Simulation summary

NiTe3 in P-3m1 was studied in r2SCAN+rVV10, where its energy relative to competing phases equals 78 meV per atom and its density of states at the Fermi level equals 0.43 per eV per atom.